Computed values

With DFT (r2SCAN), we obtain for monoclinic ZnRu2La6 [C2/m, No. 12] an interband imaginary permittivity ε″ at 0.5 eV of 110, an interband imaginary permittivity ε″ at 0.75 eV of 55, an interband imaginary permittivity ε″ at 1 eV of 38, an interband imaginary permittivity ε″ at 1.25 eV of 29, an interband imaginary permittivity ε″ at 1.5 eV of 25 and an interband imaginary permittivity ε″ at 2 eV of 23.
Calculations on Mg3Sn4 [R-3m] with DFT (r2SCAN) yield an interband imaginary permittivity ε″ at 3 eV of 10 and an interband imaginary permittivity ε″ at 5 eV of 2.8.
Calculations on RhSe4 [P21/c] with r2SCAN+rVV10 yield an interband imaginary permittivity ε″ at 3 eV of 15 and an interband imaginary permittivity ε″ at 5 eV of 7.1.
Calculations on FePt3 [P63/mmc] with DFT (r2SCAN) yield an interband imaginary permittivity ε″ at 0.5 eV of 78, an interband imaginary permittivity ε″ at 0.75 eV of 42, an interband imaginary permittivity ε″ at 1 eV of 28, an interband imaginary permittivity ε″ at 1.25 eV of 27, an interband imaginary permittivity ε″ at 1.5 eV of 35 and an interband imaginary permittivity ε″ at 2 eV of 41.
With DFT (r2SCAN), we obtain for hexagonal AgPd3Mg5 [P6_3/mcm, No. 193] an interband imaginary permittivity ε″ at 3 eV of 6.7 and an interband imaginary permittivity ε″ at 5 eV of 3.3.
With DFT (r2SCAN), we obtain for triclinic SnGaIn6 [P-1, No. 2] an interband imaginary permittivity ε″ at 3 eV of 6.2 and an interband imaginary permittivity ε″ at 5 eV of 1.2.
With DFT (r2SCAN), we obtain for orthorhombic Ir3Rh3Ti2 [Pmmm, No. 47] an interband imaginary permittivity ε″ at 0.5 eV of 43, an interband imaginary permittivity ε″ at 0.75 eV of 33, an interband imaginary permittivity ε″ at 1 eV of 42, an interband imaginary permittivity ε″ at 1.25 eV of 45, an interband imaginary permittivity ε″ at 1.5 eV of 28 and an interband imaginary permittivity ε″ at 2 eV of 43.
Calculations on tetragonal Pt2HfY2 [P4/mbm, No. 127] with DFT (r2SCAN) yield an interband imaginary permittivity ε″ at 0.5 eV of 52, an interband imaginary permittivity ε″ at 0.75 eV of 31, an interband imaginary permittivity ε″ at 1 eV of 34, an interband imaginary permittivity ε″ at 1.25 eV of 31, an interband imaginary permittivity ε″ at 1.5 eV of 22 and an interband imaginary permittivity ε″ at 2 eV of 21.
With DFT (r2SCAN), we obtain for cubic TaH2 [Fm-3m, No. 225] an interband imaginary permittivity ε″ at 3 eV of 18 and an interband imaginary permittivity ε″ at 5 eV of 5.2.
Calculations on Nb2PtTe6 [C2/m] with r2SCAN+rVV10 yield an interband imaginary permittivity ε″ at 0.5 eV of 7.4, an interband imaginary permittivity ε″ at 0.75 eV of 6.7, an interband imaginary permittivity ε″ at 1 eV of 10, an interband imaginary permittivity ε″ at 1.25 eV of 18, an interband imaginary permittivity ε″ at 1.5 eV of 14 and an interband imaginary permittivity ε″ at 2 eV of 12.
With DFT (r2SCAN), we obtain for orthorhombic AlAu3Y2 [Fmmm, No. 69] an interband imaginary permittivity ε″ at 0.5 eV of 60, an interband imaginary permittivity ε″ at 0.75 eV of 56, an interband imaginary permittivity ε″ at 1 eV of 34, an interband imaginary permittivity ε″ at 1.25 eV of 21, an interband imaginary permittivity ε″ at 1.5 eV of 14 and an interband imaginary permittivity ε″ at 2 eV of 11.
With r2SCAN+rVV10, we obtain for ZrSb [P63/mmc] an interband imaginary permittivity ε″ at 3 eV of 13 and an interband imaginary permittivity ε″ at 5 eV of 9.7.